First-principles data

We ran HISS on hexagonal Co3Si in P63/mmc (+2.4% uniaxial deformation along [0001]) (remark: without LO-TO splitting) and found that its top zone-centre optical mode is 381 cm-1.

When hexagonal Ta2NiAl3 in P63/mmc is calculated with DFT-PBEsol (remark: without LO-TO splitting), the top zone-centre optical mode is 552 cm-1.